| Compound | Symmetry | Functional | Result |
|---|---|---|---|
| La4Ir2S | C2/m | r²SCAN | unscreened intraband plasma energy 2.04 eV; lowest bare plasma energy over all polarisations 1.22 eV; first (lowest) plasmon energy 11.58 eV; solar absorptivity of the opaque material 56 %; VLT (10 nm film) 49 %; energy width ΔE of the hyperbolic window 0.00 eV |
| CaAgZn2 | Cmcm | r²SCAN | unscreened intraband plasma energy 5.36 eV; lowest bare plasma energy over all polarisations 4.35 eV; first (lowest) plasmon energy 10.80 eV; plasmonic figure of merit −ε′/ε″ at 633 nm 0.84; solar absorptivity of the opaque material 25 %; VLT (10 nm film) 30 % |